{"compound": "Co2Pt3Ni3", "space_group": "#6", "method": "r2SCAN", "volume of the conventional unit cell [Å³]": 100.8, "number of atoms in the cell": 8}